r2SCAN meta-GGA predicts that La8AuIn2 (C2/m) has an energy above hull of 34 meV/atom, a cohesive energy of 4.03 eV/atom, a states at Fermi level of 0.81 per eV per atom, an unenhanced Sommerfeld coefficient of 21.1 mJ/(mol K²), a density of 7.10 g/cm³ and a formation energy with spin-orbit coupling of -0.430 eV/atom.
r2SCAN meta-GGA gives BaNiPdSb2 (I-4m2) an energy above hull of 44 meV/atom, a cohesive energy of 3.87 eV/atom, a states at Fermi level of 0.47 per eV per atom, an unenhanced Sommerfeld coefficient of 5.50 mJ/(mol K²), a density of 7.55 g/cm³ and a formation energy with spin-orbit coupling of -0.687 eV/atom.
r2SCAN meta-GGA gives CeZrTaN3 (P21/m) an energy above hull of 2 meV/atom, a cohesive energy of 7.03 eV/atom, a states at Fermi level of 0.31 per eV per atom, an unenhanced Sommerfeld coefficient of 4.38 mJ/(mol K²), a density of 9.85 g/cm³ and a formation energy with spin-orbit coupling of -1.700 eV/atom.
r2SCAN meta-GGA gives the Mg-Pt-Ga compound MgPt3Ga3 (R-3) an energy above hull of 25 meV/atom, a cohesive energy of 4.61 eV/atom, a states at Fermi level of 0.26 per eV per atom, an unenhanced Sommerfeld coefficient of 4.20 mJ/(mol K²), a density of 11.93 g/cm³ and a formation energy with spin-orbit coupling of -0.689 eV/atom.